Simulation summary

r²SCAN gives VRbN$_{2}$ (No. 227) a conventional cell volume of 559.8 Å³ and a number of formula units Z of 8. GGA-PBEsol gives InZnCsBr$_{2}$Cl$_{4}$ (No. 5) a conventional cell volume of 585.2 Å³ and a number of atoms in the cell of 18. GGA-PBEsol gives ZrHfO$_{2}$ (No. 150) a conventional cell volume of 149.0 Å³, a number of formula units Z of 3 and a volume per atom of 12.42 Å³. PET-OMat-S+D3(BJ) (machine-learned potential) gives AcKSeTe (No. 160) a conventional cell volume (hexagonal axes) of 428.1 Å³ and a number of formula units Z of 3. PET-OMAD-S+D3(BJ) (machine-learned potential) predicts that SrTiO3 (R-3) has a conventional cell volume (hexagonal axes, Z = 6) of 379.3 Å³ and a volume per atom of 12.64 Å³. r²SCAN predicts that Ga8Si (Pmna) has a conventional cell volume (Z = 8) of 1384 Å³. PET-OMAD-S+D3(BJ) (machine-learned potential) gives Al$_{3}$P$_{2}$As (No. 44) a conventional cell volume (Z = 2) of 248.1 Å³. r2SCAN+rVV10 gives MgLiCl$_{3}$ (No. 11) a conventional cell volume (Z = 2) of 200.2 Å³. r²SCAN predicts that Nb$_{2}$Ti (No. 164) has a conventional cell volume of 53.04 Å³ and a number of formula units Z of 1. r2SCAN+U predicts that Ca2BiCrO6 (P21/c) has a conventional cell volume of 243.2 Å³ and a number of formula units Z of 2. MACE-MPA-0 (machine-learned potential) gives calcium digermanide (No. 191) a conventional cell volume of 72.08 Å³, a number of formula units Z of 1 and a volume per atom of 24.03 Å³. BEEF-vdW gives Zr$_{6}$N (No. 162) a conventional cell volume (7 atoms) of 144.8 Å³. r2SCAN+rVV10 gives CdZnO2 (I-42d) a conventional cell volume of 218.9 Å³ and a number of formula units Z of 4. HSE predicts that TiNbC2 (Pmm2) has a conventional cell volume (4 atoms) of 44.21 Å³. r²SCAN predicts that PbBa$_{3}$S$_{4}$ (No. 123) has a conventional cell volume of 252.4 Å³ and a number of formula units Z of 1. r²SCAN gives Ti2Nb (I4/mmm) a conventional cell volume of 104.3 Å³ and a number of atoms in the cell of 6.